| crystal | space group | method | resistivity times mean free path along worst axis [×10⁻¹⁶ Ω m²] |
|---|---|---|---|
| tetragonal InPt5Te | P4/mmm | r2SCAN meta-GGA | 16.5 |
| orthorhombic ordered Zr1.5Ti0.5As | Immm | r2SCAN meta-GGA | 47.0 |